Calculated properties

BaCu2Ni (space group R3m) / r²SCAN / unit-cell volume (hexagonal axes) 246.2 Å³ / number of formula units Z 3 / volume per atom 20.51 Å³
Ta2AlC MAX phase (space group P6_3/mmc) / r²SCAN / unit-cell volume (Z = 2) 113.9 Å³
Co5NiP3 (space group Amm2) / PBE / unit-cell volume (Z = 2) 193.5 Å³ / volume per atom 10.75 Å³
Nb4Fe2NiPtSn4 (space group I-4) / HSE06 / unit-cell volume (24 atoms) 431.3 Å³
Re3OsN (space group P6_3mc) / PBEsol / unit-cell volume 124.7 Å³ / number of atoms in the cell 10
Ru4AgGa5 (space group P4/mmm) / r²SCAN+SOC / unit-cell volume (Z = 1) 140.7 Å³ / volume per atom 14.07 Å³
cubic ZrO2 (space group Fm-3m) / BLYP / unit-cell volume (12 atoms) 137.8 Å³ / volume per atom 11.48 Å³
MoSi2-type OsAl2 / PET-OMATPES (a learned potential that was trained on r²SCAN), at its own relaxed structure and not DFT's / unit-cell volume 82.74 Å³ / number of atoms in the cell 6 / volume per atom 13.79 Å³
Li2La2Co15 (space group R-3m) / r²SCAN / unit-cell volume (hexagonal axes, Z = 3) 764.9 Å³ / volume per atom 13.42 Å³
half-Heusler copper manganese antimonide / r²SCAN / unit-cell volume (12 atoms) 225.4 Å³ / volume per atom 18.78 Å³
WCo3AlCu (space group I4/mmm) / PBEsol / unit-cell volume (Z = 4) 278.7 Å³ / volume per atom 11.61 Å³
Pb2GeSeTe2 (space group Imm2) / r²SCAN / unit-cell volume (12 atoms) 372.8 Å³
Ag2CuSbS4 (space group I-4) / PBEsol / unit-cell volume (16 atoms) 347.0 Å³
LiAl2Se3I (space group Cm) / r²SCAN+rVV10 / unit-cell volume 365.1 Å³ / number of atoms in the cell 14 / volume per atom 26.08 Å³
stannite Cu2BeSnSe4 / r²SCAN+rVV10 / unit-cell volume (16 atoms) 339.5 Å³
antimony trisulfide (space group Pnma) / HSE06+D3 / unit-cell volume (20 atoms) 459.4 Å³